Within r²SCAN+rVV10, Si47C6N18H29 glass (at.%, 2.487 g/cc) (remark: a learned potential made the glass; this method failed its lab check; its conductivities tend to be low) is found to have a thermal conductivity (Allen-Feldman, 600 K) of 0.907 W m-1 K-1. Within r²SCAN+rVV10, SrGdCuTeSe2 (Cmcm) is found to have an occupied Te 5s band center relative to the valence band maximum of -11.17 eV, a number of 5p electrons per tellurium atom in filled states of 4.9, an occupied Te 5p band center relative to the valence band maximum of -2.70 eV, a number of 4p electrons per selenium atom in filled states of 4.9 and an occupied Se 4p band center relative to the valence band maximum of -2.80 eV.